Computed values

hexagonal Y3Rh2In3 in P-62m
functional: r²SCAN
free-carrier plasma energy without interband screening: 3.93 eV
unscreened plasma energy (minimum over polarisation directions): 3.31 eV
lowest plasmon excitation energy: 12.91 eV
−Re(ε)/Im(ε) at a wavelength of 633 nm: 0.44
solar energy absorption of an opaque layer: 37 %
visible light transmittance of a 10 nm film: 32 %